Calculated properties

compound, space group, theory, result
AlSbO3, R3m, PBE0, atomic volume 11.3 Å³ per atom
Y5AuAl4, P4/mmm, r²SCAN, real part of the relative permittivity at 633 nm -2.9; Im(ε) at 633 nm 28
Hf5Ga2Sb, I4/mcm, r²SCAN, DOS at EF with SOC 0.88 per eV per atom
RbRuAsO6, P312, r²SCAN, effective mass of conduction electrons within the a–b plane 2.5 m₀; electron mass parallel to the c-axis 4.7 m₀